First-principles data

Ti₃MnNi₂Ga₃ (P6̄2m) was studied in r²SCAN, where its shortest Ti–Mn distance equals 2.41 Å, its shortest Ti–Ni distance equals 2.57 Å and its shortest Ni–Ga distance equals 2.63 Å.

Within r²SCAN, Ca2PdGe3 (Fmmm) is found to have a shortest Pd–Ge distance of 2.43 Å, a shortest Ca–Ge distance of 3.21 Å and a shortest Ca–Pd distance of 3.22 Å.

Within r²SCAN, trititanium pentoxide (C2/m) is found to have a shortest Ti–O distance of 1.87 Å.

Hf₆RuGa₂ (P6̄2m) was studied in r²SCAN, where its shortest Hf–Ru distance equals 2.63 Å and its shortest Hf–Ga distance equals 2.91 Å.